{"compound": "monoclinic V2W2Mo3", "space_group": "C2/m, #12", "method": "DFT-r2SCAN", "hull distance [meV/atom]": 12, "energy of cohesion [eV per atom]": 6.13, "D(EF) [per eV per atom]": 0.49, "Sommerfeld parameter γ from the bare DOS at EF [mJ/(mol K²)]": 8.05, "ρ_calc [g cm⁻³]": 11.97, "energy of formation including the spin-orbit interaction [eV per atom]": -0.094}